First-principles data

| Crystal | Symmetry | Method | Result |
|---|---|---|---|
| MnSn₃S₆ | No. 11 | DFT-r2SCAN | mean Bader charge (Mn) 1.28 e; mean Bader charge (Sn) 1.49 e; mean Bader charge (S) -0.96 e |
| C₂H₃Cl₃GaN | No. 62 | r²SCAN+rVV10 | mean Bader charge (Ga) 1.72 e; mean Bader charge (C) 0.56 e; mean Bader charge (N) -1.46 e; mean Bader charge (H) 0.14 e; mean Bader charge (Cl) -0.60 e |
| LaPt₅ | No. 191 | DFT-r2SCAN | mean Bader charge (La) 1.80 e; mean Bader charge (Pt) -0.36 e |
| AgIn₄SnSe₈ | No. 160 | r²SCAN+rVV10 | mean Bader charge (Ag) 0.35 e; mean Bader charge (In) 1.21 e; mean Bader charge (Sn) 1.19 e; mean Bader charge (Se) -0.80 e |